Computed values

At the PBEsol level, NiPd (R-3m) (on the lattice of NiCu) shows a lowest q = 0 optical phonon frequency ν$_{opt}$ (minus sign if imaginary) of 92.66 1/cm.

At the PET-MAD-S 1.6 (machine-learned potential) level, RbHgF (P4/nmm, tetragonal) shows a lowest q = 0 optical phonon frequency ν$_{opt}$ (minus sign if imaginary) of 20.30 1/cm.

At the r2SCAN level, MgHgS$_{2}$ (P3m1, trigonal) shows a lowest q = 0 optical phonon frequency ν$_{opt}$ (minus sign if imaginary) of 21.45 1/cm.

At the PBEsol level, Na$_{2}$BeGeSe$_{3}$S (P1, triclinic) ((001)-plane biaxial strain: +1.5%, cell clamped out of plane) shows a lowest q = 0 optical phonon frequency ν$_{opt}$ (minus sign if imaginary) of 62.63 1/cm, an average electronic part of the relative permittivity of 5.770 and a direction-averaged n(0) of 2.402.

According to PBEsol, Ag$_{3}$HfF$_{7}$ (Cm, monoclinic) has a lowest q = 0 optical phonon frequency ν$_{opt}$ (minus sign if imaginary) of 31.90 1/cm, an average electronic part of the relative permittivity of 3.243 and a direction-averaged n(0) of 1.801.

At the PBEsol level, NbTa$_{2}$Mo$_{6}$ (P-31m, trigonal) shows a lowest q = 0 optical phonon frequency ν$_{opt}$ (minus sign if imaginary) of 117.6 1/cm, a phonon-induced electrical resistivity parallel to the basal plane at 300 K of 4.740 micro-ohm cm, a phonon-limited resistivity along the c axis at 300 K of 4.344 micro-ohm cm, an electron-phonon coupling constant λ of 0.256 and an electron mean free path at 300 K of 17.25 nm.

According to r2SCAN, In$_{2}$BNAs$_{2}$ (P3m1, trigonal) has a lowest q = 0 optical phonon frequency ν$_{opt}$ (minus sign if imaginary) of 36.71 1/cm.

At the PBEsol level, SrRu$_{2}$O$_{6}$ (P-31m, trigonal) ((0001) in-plane biaxial strain of -3%) shows a lowest q = 0 optical phonon frequency ν$_{opt}$ (minus sign if imaginary) of 111.8 1/cm.

According to MACE-MPA-0 (machine-learned potential), ScAgZnAl (F-43m, cubic) ((001)-plane biaxial strain: +3%, cell clamped out of plane) has a lowest q = 0 optical phonon frequency ν$_{opt}$ (minus sign if imaginary) of 98.01 1/cm.

According to PBEsol, A15 V3Sn (Pm-3n) (+0.5% biaxial strain in the (001) plane) has a lowest q = 0 optical phonon frequency ν$_{opt}$ (minus sign if imaginary) of 90.31 1/cm.

According to PET-MAD-S 1.6+D3(BJ) (machine-learned potential), C$_{2}$F$_{6}$S (P2$_{1}$/m, monoclinic) (at p = 4 GPa) has a lowest q = 0 optical phonon frequency ν$_{opt}$ (minus sign if imaginary) of -44.76 1/cm.

At the PBEsol level, CdHgZn2S4 (Cm) shows a lowest q = 0 optical phonon frequency ν$_{opt}$ (minus sign if imaginary) of 28.98 1/cm.

At the PET-MAD-S 1.6 (machine-learned potential) level, AlB$_{3}$As$_{4}$ (R3m, rhombohedral) shows a lowest q = 0 optical phonon frequency ν$_{opt}$ (minus sign if imaginary) of 77.66 1/cm.

At the PET-MAD-S 1.6 (machine-learned potential) level, In$_{4}$Al$_{3}$P$_{4}$Sb$_{3}$ (R3m, rhombohedral) shows a lowest q = 0 optical phonon frequency ν$_{opt}$ (minus sign if imaginary) of 25.69 1/cm, a lattice thermal conductivity at 300 K, averaged over x, y and z of 11.89 W/m-K, a κ$_{lat}$ ⊥ c at 300 K of 14.25 W/m-K, a c-axis component of the lattice thermal conductivity tensor at 300 K of 7.173 W/m-K and a κ$_{l}$,avg (300 K, no isotope scattering) of 11.97 W/m-K.

According to PET-MAD-S 1.6 (machine-learned potential), V$_{3}$SnC$_{2}$ (P6$_{3}$/mmc, hexagonal) has a lowest q = 0 optical phonon frequency ν$_{opt}$ (minus sign if imaginary) of 64.66 1/cm.

According to SOGGA11, Rb$_{2}$NaAuO (P4/mmm, tetragonal) has a lowest q = 0 optical phonon frequency ν$_{opt}$ (minus sign if imaginary) of -130.7 1/cm.

At the r2SCAN level, chalcopyrite BeGeP$_{2}$ shows a lowest q = 0 optical phonon frequency ν$_{opt}$ (minus sign if imaginary) of 144.8 1/cm, a lattice thermal conductivity at 300 K, averaged over x, y and z of 66.11 W/m-K, a κ$_{lat}$ ⊥ c at 300 K of 65.10 W/m-K, a c-axis component of the lattice thermal conductivity tensor at 300 K of 68.11 W/m-K and a κ$_{l}$,avg (300 K, no isotope scattering) of 79.93 W/m-K.

According to PET-MAD-S 1.6 (machine-learned potential), ScBi$_{2}$S$_{4}$Br (C2/m, monoclinic) has a lowest q = 0 optical phonon frequency ν$_{opt}$ (minus sign if imaginary) of 38.62 1/cm.

According to PBEsol, BaAuZnIn (R3m, rhombohedral) has a lowest q = 0 optical phonon frequency ν$_{opt}$ (minus sign if imaginary) of 62.46 1/cm.

According to MACE-MPA-0 (machine-learned potential), chalcopyrite AgGaSe2 (I-42d) (at 3 GPa) has a lowest q = 0 optical phonon frequency ν$_{opt}$ (minus sign if imaginary) of 14.67 1/cm.

According to PBEsol, Y$_{3}$GaO (Pm-3m, cubic) has a lowest q = 0 optical phonon frequency ν$_{opt}$ (minus sign if imaginary) of 106.9 1/cm, an electron-phonon coupling constant λ of 0.357 and an electron mean free path at 300 K of 6.599 nm.

At the PBEsol level, ZrTiZn$_{4}$ (Pmmm, orthorhombic) shows a lowest q = 0 optical phonon frequency ν$_{opt}$ (minus sign if imaginary) of 94.07 1/cm.

At the rev-vdW-DF2 level, ZrS$_{2}$ (P6$_{3}$mc, hexagonal) shows a lowest q = 0 optical phonon frequency ν$_{opt}$ (minus sign if imaginary) of 22.91 1/cm.

According to rigid-ion Morse (force field), Ba3Ni2O5 (Cmmm) (remark: doubtful: it relaxed to a cell whose proportions differ from the given one's by over 8%) has a lowest q = 0 optical phonon frequency ν$_{opt}$ (minus sign if imaginary) of 35.26 1/cm.

According to MACE-MPA-0+D3(BJ) (machine-learned potential), ZnIn$_{2}$SiN$_{4}$ (I-42m, tetragonal) (in the unit cell of ZnIn$_{2}$GeN$_{4}$) has a lowest q = 0 optical phonon frequency ν$_{opt}$ (minus sign if imaginary) of 129.5 1/cm.

At the PBEsol level, Heusler ZrNi$_{2}$In (Fm-3m, cubic) shows a lowest q = 0 optical phonon frequency ν$_{opt}$ (minus sign if imaginary) of 105.2 1/cm.

According to HSE06, Nb2Mn (I4/mmm) has a lowest q = 0 optical phonon frequency ν$_{opt}$ (minus sign if imaginary) of 188.6 1/cm.

According to r2SCAN, LaRhGe$_{3}$ (I4mm, tetragonal) (in the unit cell of LaCoGe$_{3}$) has a lowest q = 0 optical phonon frequency ν$_{opt}$ (minus sign if imaginary) of 113.1 1/cm.

According to PBEsol, SrSnO$_{3}$ (Cmcm, orthorhombic) (+1.6% [100] uniaxial strain) has a lowest q = 0 optical phonon frequency ν$_{opt}$ (minus sign if imaginary) of 86.84 1/cm, an average electronic part of the relative permittivity of 4.428 and a direction-averaged n(0) of 2.104.

According to PBEsol, V4Fe (I4/m) (at 6 GPa) has a lowest q = 0 optical phonon frequency ν$_{opt}$ (minus sign if imaginary) of 199.0 1/cm.

According to PBEsol, ZnHg$_{3}$S$_{3}$Se (R3m, rhombohedral) has a lowest q = 0 optical phonon frequency ν$_{opt}$ (minus sign if imaginary) of 18.92 1/cm, a lattice thermal conductivity at 300 K, averaged over x, y and z of 0.547 W/m-K, a κ$_{lat}$ ⊥ c at 300 K of 0.669 W/m-K and a κ$_{l}$,avg (300 K, no isotope scattering) of 0.550 W/m-K.

At the PBEsol level, RuSn$_{2}$ (I4/mcm, tetragonal) ((100)-plane biaxial strain: +1.6%, cell clamped out of plane) shows a lowest q = 0 optical phonon frequency ν$_{opt}$ (minus sign if imaginary) of 73.89 1/cm.